Calculated properties

| Compound | Symmetry | Theory | Width of the hyperbolic region [eV] | Average interband ε₂ between 800 and 2500 nm |
|---|---|---|---|---|
| Sr4YSe5 | I4/m | r2SCAN+rVV10 | 0.00 | 1.1 |